DFT-r2SCAN predicts that tetragonal Cu3Al in I4/mmm has a magnetic moment of 0.00 μB per atom.